Within r2SCAN+D3, covellite copper monosulfide (remark: the same as without the splitting, since it is a metal in r²SCAN+D3) is found to have a highest phonon at Γ with LO-TO splitting of 461 cm⁻¹.
Experimentally, Ge (Fd-3m) has a zone-centre LO phonon of 301 cm⁻¹ (300 K). diamond-cubic Ge (Fd-3m) was studied in PBE0 (remark: the same as without the splitting, since it has no polar mode), where its highest phonon at Γ with LO-TO splitting equals 305 cm⁻¹.
Within LDA, B1 niobium monocarbide (remark: the same as without the splitting, since it is a metal in LDA) is found to have a highest phonon at Γ with LO-TO splitting of 551 cm⁻¹.